Computed values

1. MgNi2TeO6 (P21/c, no. 14), at 300 K: r2SCAN+U lattice thermal conductivity (κl) along [100] 2.7 W m⁻¹ K⁻¹, b-direction phonon thermal conductivity kph 2.4 W m⁻¹ K⁻¹, c-axis phonon thermal conductivity kph 2.3 W m⁻¹ K⁻¹
2. ferroelectric LiNbO3 (R3c), interstitial H: DD-RSH-CAM zero-phonon line for hole capture in charge state 0 4.92 eV, dFC (hole capture, initial charge state 0) 0.98 eV, mean phonon energy ħω for hole capture at q = 0 97 meV, Huang–Rhys factor (lower bound) for hole capture in the 0 charge state 10.1, classical barrier height Eb for nonradiative h⁺ capture at q = 0 3.95 eV, luminescence peak if a centre of charge 0 captures a hole radiatively 3.94 eV
3. Mg2HF3 (Amm2, no. 38): HSE06 hybrid DFT calculated bandgap 7.3 eV
4. Sc2RuNi (P4/mmm, no. 123), at 10 GPa: WC (remark: doubtful) mean carrier speed at the Fermi energy 3.951 10⁵ m/s
5. PrBe13 (Fm-3c, no. 226): r2SCAN meta-GGA g(EF) 0.19 per eV per atom
6. KInW2O8 (P-3m1, no. 164), on the lattice of RbInW2O8: HSE06 hybrid DFT calculated minimum direct band gap 6.288 eV
7. Pd3Zn8 (C2/m, no. 12): r2SCAN meta-GGA Pd 4d orbital occupancy per atom 9.6, palladium 4d band centre (filled states only, Fermi level at zero) -3.50 eV, Zn 3d orbital occupancy per atom 10, zinc 3d band centre (filled states only, Fermi level at zero) -7.71 eV
8. NdCoAl4 (Pmma, no. 51): r2SCAN meta-GGA lightness (L*) 78, CIELAB red-green coordinate a* 2, color parameter b* 1, metric chroma C*ab 2
9. Sc4Ga2S (C2/m): r2SCAN meta-GGA ε2^inter(3 eV) 8.3, ε2^inter(5 eV) 8.9
10. Zr4FeAl (P4/mcc, no. 124): r2SCAN + spin-orbit coupling m_orb(Fe) for M ∥ a 0.037 Bohr magnetons
11. tetragonal Ruddlesden-Popper Sr3Hf2O7 (I4/mmm, no. 139), conduction-band electrons: r2SCAN + spin-orbit coupling maximum PF/τ at 900 K with a Seebeck coefficient of at least 100 μV/K in magnitude 24 ×10¹⁰ W/(m K² s)
12. HfTiAu4 (P4/mmm): r2SCAN meta-GGA bulk modulus B 161 GPa